First-principles data

With AM05, we obtain for zincblende Sn0.5Ge0.5 a unit cell volume of 231.5 Å³ and a number of atoms in the cell of 8.
With BEEF-vdW, we obtain for VMo2 (I4/mmm) a unit cell volume (Z = 2) of 90.12 Å³.
Calculations on W2CoPtNi2 (P4mm) with DFT-PBEsol yield a unit cell volume (6 atoms) of 77.29 Å³.
With DFT-HSE06, we obtain for Fe8Li3ZnGe4 (I4/mmm) (remark: doubtful: the cell isn't fully relaxed) a unit cell volume of 447.2 Å³, a number of formula units Z of 2 and a volume per atom of 13.97 Å³.
With r2SCAN+SOC, we obtain for Y2ScGaN (P4/mmm) a unit cell volume of 98.76 Å³, a number of formula units Z of 1 and a volume per atom of 19.75 Å³.
Calculations on Y2CdZn (Pmma) with DFT-r2SCAN yield a unit cell volume of 194.8 Å³ and a number of formula units Z of 2.
With PBEsol+D3, we obtain for ordered Mg0.5Zn0.5O (R-3m) a unit cell volume (hexagonal axes, 12 atoms) of 112.7 Å³.
With GFN1-xTB (tight binding), we obtain for 1T-titanium disulfide (remark: doubtful: it relaxed to a cell whose proportions differ from the given one's by over 8%) a unit cell volume of 51.96 Å³, a number of atoms in the cell of 3 and a volume per atom of 17.32 Å³.
Calculations on C15 TaV2 with SevenNet-l3i5 (machine-learned potential) yield a unit cell volume (24 atoms) of 363.8 Å³.
Calculations on Be2Si2NAs3 (C2) with PET-OMat-S (machine-learned potential) yield a unit cell volume of 254.2 Å³ and a number of atoms in the cell of 16.
With r2SCANh, we obtain for beta-MgMoO4 (C2/m) a unit cell volume of 637.4 Å³, a number of atoms in the cell of 48 and a volume per atom of 13.28 Å³.
With PET-MAD-S 1.6 (machine-learned potential), we obtain for AgAuZnGeTe4 (I-4) a unit cell volume of 484.2 Å³ and a number of atoms in the cell of 16.
Calculations on YAgO2 (P63/mmc) with DFT-PBEsol yield a unit cell volume (8 atoms) of 129.3 Å³.
Calculations on KGdO2 (R-3m) with PET-OMat-S (machine-learned potential) yield a unit cell volume (hexagonal axes) of 204.6 Å³ and a number of formula units Z of 3.
Calculations on CdThBr6 (R-3) with r2SCAN+D4 yield a unit cell volume (hexagonal axes, 24 atoms) of 791.3 Å³.
With DFT-r2SCAN, we obtain for PbSc2O4 (Pnma) a unit cell volume of 357.8 Å³ and a number of formula units Z of 4.
With PBEsol+D3, we obtain for LaAlSeS (Pm) a unit cell volume of 175.9 Å³ and a number of formula units Z of 2.
With DFT-HSE06, we obtain for SrMn2Bi2 (P-3m1) (remark: not the ground state) a unit cell volume of 157.0 Å³ and a number of atoms in the cell of 5.
With DFT-PBE, we obtain for coloradoite (mercury telluride) a unit cell volume of 293.8 Å³, a number of atoms in the cell of 8 and a volume per atom of 36.72 Å³.
Calculations on CuBTe2 (Pna21) with r2SCAN+rVV10 yield a unit cell volume (16 atoms) of 342.9 Å³.
With DFT-r2SCAN, we obtain for Mg4NbPd5 (P4/mmm) a unit cell volume (10 atoms) of 157.3 Å³ and a volume per atom of 15.73 Å³.
With DFT-r2SCAN, we obtain for PON (I41/a) a unit cell volume (Z = 16) of 761.3 Å³.
With PET-OMat-S (machine-learned potential), we obtain for Fe6CoPt2Ni3 (P4mm) a unit cell volume (Z = 1) of 145.0 Å³ and a volume per atom of 12.09 Å³.
With PET-OMat-S (machine-learned potential), we obtain for Nb6Co7 μ phase a unit cell volume (hexagonal axes) of 537.0 Å³ and a number of formula units Z of 3.
With r2SCAN+rVV10, we obtain for InBAsSb (Pmm2) a unit cell volume (Z = 1) of 91.28 Å³.
Calculations on BaLa2O2 (I4/mmm) with SevenNet-0 (machine-learned potential) yield a unit cell volume of 317.8 Å³ and a number of atoms in the cell of 10.
With PET-OMat-S (machine-learned potential), we obtain for zincblende magnesium telluride a unit cell volume (8 atoms) of 276.3 Å³.
Calculations on Co4Sb4Te3S (P1) with DFT-PBEsol yield a unit cell volume of 232.7 Å³ and a number of formula units Z of 1.
With DFT-r2SCAN, we obtain for Dy3Os4Zn5Al7 (P63/mmc) a unit cell volume of 633.1 Å³ and a number of formula units Z of 2.
Calculations on Gd(NO3)(OH)2 (P21) with HSEsol yield a unit cell volume of 176.8 Å³ and a number of atoms in the cell of 18.
With rev-vdW-DF2, we obtain for PdBi2F12 (P-1) a unit cell volume (Z = 1) of 201.7 Å³.
Calculations on H4MgCdO4 (C2/m) with PBE+D3(BJ) yield a unit cell volume (20 atoms) of 179.2 Å³ and a volume per atom of 8.961 Å³.